First-principles data

Crystal	Symmetry	Case	Method	Mean isomer shift against InSb [mm/s]
Y2AuSb4	P-4m2, #115	Mössbauer signal from 121Sb nuclei	r2SCAN+rVV10	-0.45